First-principles data

Q: What does r2SCAN give for ZnAl2GeN4 (space group No. 31)?
A: The cell volume is 173.9 Å³, the number of atoms in the cell is 16 and the volume per atom is 10.87 Å³.

Task: estimate the MACE-MPA-0 (machine-learned potential) result for SrV2As2 (space group P-3m1).
Answer: cell volume 108.0 Å³ and number of atoms in the cell 5